Computed values

| Formula | Symmetry | System | Method | Remark | Result | measured |
|---|---|---|---|---|---|---|
| Cu2Se3Si | Cc | - | r²SCANh | without LO-TO splitting | highest zone-center phonon 445 cm-1 | - |
| ordered Hf0.75Zr0.25O2 | P-4m2 | (100) plane strained biaxially by -1.5% | PBEsol | doubtful | mean lattice thermal conductivity at 300 K 3.931 W/(m K); lattice thermal conductivity across the c axis at 300 K 4.416 W/(m K); lattice thermal conductivity along the c axis at 300 K 2.962 W/(m K); mean lattice thermal conductivity at 300 K with a single isotope of each element 3.935 W/(m K) | - |
| Eu3InP3 | Pnma | - | r²SCAN+rVV10 | - | reflectance (450 nm) 36 %; reflectance (550 nm) 32 %; reflectance (633 nm) 28 %; reflectance (650 nm) 28 % | - |
| BiBrSbSe | R-3m | - | HSE06 | - | calculated least direct gap 0.56 eV | - |
| CoMg4Y9 | P63/mmc | - | r2SCAN | - | elastic constant (C11) 75.9 GPa; elastic constant (C12) 30.8 GPa; elastic constant (C13) 25.6 GPa; elastic constant (C33) 90.5 GPa; elastic constant (C44) 26.1 GPa | - |
| Ba8Cr3N8 | C2/m | - | r2SCAN | - | electron effective mass 3.50 m_e | - |
| PrErH2Cl4 | P-6m2 | interstitial H | r²SCAN+rVV10 with HSE06 band edges | - | zero phonon line (hole capture at charge -1) 3.08 eV; mean phonon energy (hole capture at charge -1) 87 meV; emission peak if radiative (hole capture at charge -1) 2.01 eV; emission width at 300 K (hole capture at charge -1) 0.74 eV | - |
| N4Sr3W | Pmn21 | tungsten-site niobium (NbW) | r²SCAN with HSE06 band edges | - | unpaired electrons (charge +2) 1; unpaired electrons (charge 0) 1; unpaired electrons (charge -1) 0.00 | - |
| Ge2Bi2Te5 | R3m | In substituting for Ge (site 2 of 2), 1 in 8 | HSE06 | - | calculated widest gap near the Fermi level 0.320 eV; calculated gap between filled and empty levels 0.017 eV; net spin moment of the cell 1 μB; largest spin moment on one atom 0.111 μB | - |
| IrO6PtSr | P312 | T/K = 600 | r2SCAN | - | cubic forces at classical thermal displacements percent of harmonic 21; four phonon percent of heat carrying phonons scattering 10; tunnelling percent of conductivity 6 | - |
| S10V4Zr | P-3m1 | (0001) plane strained biaxially by -3% | r²SCAN+rVV10 | - | density of states within about 0.4 eV of the Fermi level 0.453 states/eV per atom; spin polarisation near the Fermi level 65.20 %; largest spin moment on one atom 1.158 μB; energy relative to the unstrained cell 19.71 meV/atom; mean in-plane stress, positive in tension -5.528 GPa | - |
| calcium carbodiimide (CaCN2) | R-3m | calcium-site dysprosium (DyCa), at the allowed chemical potentials that minimize its formation energy | r²SCAN with HSE06 band edges | further charges may be stable | formation energy with Fermi level in mid gap 0.41 eV | - |
| Li2ZnZr2N4 | P3m1 | - | HSE06 | - | magnetic moment 0.0 μB/atom | - |
| ordered GaSb0.75As0.25 | I-42m | - | r²SCAN + spin-orbit coupling | The undoped crystal's own electrons and holes change the coefficient by 10 μV/K or more up to 10¹⁸ per cm³ at 600 K and up to 10¹⁹ at 900 K, and the second set's often at heavier doping and lower temperature too. Those values, of which some even have their sign reversed, hang on the gap, and on giving electrons and holes the same relaxation time. r2SCAN usually makes a gap too narrow. HSE06 gives these bands a gap of 0.73 eV | undoped conductivity over relaxation time (300 K) 0.0013 ×10¹⁸ per Ω m s; undoped conductivity over relaxation time (600 K) 0.10 ×10¹⁸ per Ω m s; undoped conductivity over relaxation time (900 K) 0.64 ×10¹⁸ per Ω m s | - |
| Al7Nb | P2/m | - | PBEsol | - | bulk modulus 103 GPa | - |
| Au6Cu5In | P2/m | - | r2SCAN | - | colour CIELAB (L*) 84; colour CIELAB (a*) 7; colour CIELAB (b*) 15; colour CIELAB (C*) 16 | - |
| RhS4Ti2 | C2/m | - | r2SCAN | - | elastic constant (C44) 69.3 GPa; elastic constant (C55) 70.2 GPa; elastic constant (C66) 50.9 GPa; elastic constant (C15) -1.3 GPa; elastic constant (C25) 11.2 GPa; elastic constant (C35) 18.4 GPa | - |
| Ca2ZnP2 | P63/mmc | - | r2SCAN | - | formation energy -1.1 eV/atom | - |
| ScZrCSe | P63mc | - | r2SCAN | - | absorption of a small sphere in water (400 to 700 nm) 13 μm²/μm³; absorption of a small sphere in water (700 to 1350 nm) 7.3 μm²/μm³ | - |
| Ge2SnYb2 | P4/mbm | - | r2SCAN | - | absorption of a small sphere in water (400 to 700 nm) 16 μm²/μm³; absorption of a small sphere in water (700 to 1350 nm) 5.1 μm²/μm³ | - |
| rock-salt cobaltous oxide | - | - | PBE | - | spin moment of Co 2.34 μB | ordered moment 3.8 μB (rock salt, for Co) |
| Mn8MoTa3 | P3m1 | - | r2SCAN | - | volume 14 Å³/atom | - |
| α-SeO2(100) grown on zircon-type ZrSiO4(110) | - | - | r²SCAN+rVV10 | - | work of separation 0.480 J/m²; shortest distance across 2.30 Å; interface dipole -0.289 eV | - |
| Ni3P4W | Pca21 | - | r²SCAN+rVV10 | - | volume 13 Å³/atom | - |